DFT results

| crystal | symmetry | method | result |
|---|---|---|---|
| Mg4IrPdSi2 | P-6m2, hexagonal | DFT-r2SCAN | Fermi-level DOS including spin-orbit effects 0.17 per eV per atom |
| HfNi2B2 | I4/mmm, tetragonal | DFT-r2SCAN | Fermi-level DOS including spin-orbit effects 0.49 per eV per atom; cohesive energy with SOC 6.18 eV atom⁻¹ |
| Sc4Ta2In3N3 | C2/c, monoclinic | DFT-r2SCAN | Fermi-level DOS including spin-orbit effects 0.25 per eV per atom |
| LaAg2SnGe | I4mm, tetragonal | DFT-r2SCAN | Fermi-level DOS including spin-orbit effects 0.24 per eV per atom |
| ScPt4In3 | I4/mmm, tetragonal | DFT-r2SCAN | Fermi-level DOS including spin-orbit effects 0.30 per eV per atom |
| Ti6Ir7Ga16 | Fm-3m, cubic | DFT-r2SCAN | Fermi-level DOS including spin-orbit effects 0.43 per eV per atom |
| Ba2Ag3AuSb4 | P-4m2, tetragonal | r2SCAN+rVV10 | Fermi-level DOS including spin-orbit effects 0.34 per eV per atom |
| Na2Cr2TiTe6 | C2/m | r2SCAN+rVV10 | Fermi-level DOS including spin-orbit effects 0.16 per eV per atom |
| Ir2P | Fm-3m, cubic | DFT-r2SCAN | Fermi-level DOS including spin-orbit effects 0.30 per eV per atom; cohesive energy with SOC 5.82 eV atom⁻¹ |
| Ca2TiIr3 | P63/mmc, hexagonal | DFT-r2SCAN | Fermi-level DOS including spin-orbit effects 0.80 per eV per atom; cohesive energy with SOC 5.32 eV atom⁻¹ |
| LiBa2OsO6 | Fm-3m, cubic | DFT-r2SCAN | Fermi-level DOS including spin-orbit effects 0.35 per eV per atom |
| Hf3Rh2IrGa3 | P-62m, hexagonal | DFT-r2SCAN | Fermi-level DOS including spin-orbit effects 0.42 per eV per atom |
| MnRhIrO6 | P-31c, trigonal | r2SCAN+U | Fermi-level DOS including spin-orbit effects 0.37 per eV per atom |
| Ba2AlSbAs | P21/m, monoclinic | r2SCAN+rVV10 | Fermi-level DOS including spin-orbit effects 0.36 per eV per atom |
| Zr2TiIr2 | Immm, orthorhombic | DFT-r2SCAN | Fermi-level DOS including spin-orbit effects 0.98 per eV per atom; cohesive energy with SOC 6.55 eV atom⁻¹ |
| Ca2MgIr4Sn3 | P-4m2, tetragonal | DFT-r2SCAN | Fermi-level DOS including spin-orbit effects 0.43 per eV per atom |
| RbBeCrTe3 | Cmcm, orthorhombic | r2SCAN+rVV10 | Fermi-level DOS including spin-orbit effects 0.14 per eV per atom |
| BaRhIrAs2 | I-4m2, tetragonal | DFT-r2SCAN | Fermi-level DOS including spin-orbit effects 0.54 per eV per atom |
| UNi2As2 | P4/nmm, tetragonal | DFT-r2SCAN | Fermi-level DOS including spin-orbit effects 0.64 per eV per atom |
| Nb6Mo5Pt | Immm | DFT-r2SCAN | Fermi-level DOS including spin-orbit effects 0.47 per eV per atom |
| CaIrZn4 | Pmma | DFT-r2SCAN | Fermi-level DOS including spin-orbit effects 0.37 per eV per atom; cohesive energy with SOC 2.68 eV atom⁻¹ |
| PtRh5Te12 | C2/m, monoclinic | r2SCAN+rVV10 | Fermi-level DOS including spin-orbit effects 0.43 per eV per atom |
| CaTi2Sb2O | P4/mmm | DFT-r2SCAN | Fermi-level DOS including spin-orbit effects 0.18 per eV per atom |
| Y2Rh2Sn | C2/c | DFT-r2SCAN | Fermi-level DOS including spin-orbit effects 0.70 per eV per atom |
| Pt2InSb | P-6m2, hexagonal | DFT-r2SCAN | Fermi-level DOS including spin-orbit effects 0.37 per eV per atom |